Nd3Cu4Sn2Ge2 in Immm by r²SCAN -> r2SCAN plasma frequency 2.95 eV, line resistivity at 8 nm linewidth and 300 K (square cross-section, r2SCAN) 31.1 uOhm cm, r2SCAN electron-phonon resistivity at 77 K in the Ziman approximation 4.03 uOhm cm, τ_Drude (300 K, r2SCAN) 24.8 fs, r2SCAN phonon-limited TCR at 300 K 0.353 % per K, ratio of the resistivity along the least conductive direction to that along the most conductive 2.58
Li4Mg in R-3m by r²SCAN -> r2SCAN plasma frequency 6.28 eV, line resistivity at 8 nm linewidth and 300 K (square cross-section, r2SCAN) 20.3 uOhm cm, resistivity due to phonon scattering at 77 K, calculated with Ziman's formula 1.17 uOhm cm, τ_Drude (300 K, r2SCAN) 13.4 fs, r2SCAN phonon-limited TCR at 300 K 0.380 % per K, resistivity anisotropy ρ_max/ρ_min (r2SCAN) 1.06